DFT results

Within PET-OMAD-S (machine-learned potential), WRb [Pm-3m, cubic] is found to have a volume of the unit cell of 49.70 Å³ and a number of formula units Z of 1.

NiClBr [R3m, rhombohedral] was studied in PBE+D3(BJ), where its volume of the unit cell (hexagonal axes) equals 192.0 Å³, its number of formula units Z equals 3 and its volume per atom equals 21.34 Å³.

PaCI [P4/nmm, tetragonal] was studied in r2SCAN+rVV10, where its volume of the unit cell equals 147.8 Å³ and its number of atoms in the cell equals 6.

Al2CuAg [I-4m2, tetragonal] was studied in HSE06 hybrid DFT, where its volume of the unit cell equals 121.7 Å³, its number of atoms in the cell equals 8 and its volume per atom equals 15.22 Å³.

SnHgS [P2_1/m, monoclinic] was studied in DFT (PBEsol), where its volume of the unit cell (6 atoms) equals 156.0 Å³.

Sc3GaO [Cmcm] was studied in r2SCAN+rVV10, where its volume of the unit cell equals 330.2 Å³, its number of formula units Z equals 4 and its volume per atom equals 16.51 Å³.

PbSnSSe [P4/mmm] was studied in DFT-LDA, where its volume of the unit cell (Z = 1) equals 101.2 Å³ and its volume per atom equals 25.30 Å³.

Within r2SCAN-L, Au3V2 [I4/mmm, tetragonal] is found to have a volume of the unit cell of 160.4 Å³, a number of atoms in the cell of 10 and a volume per atom of 16.04 Å³.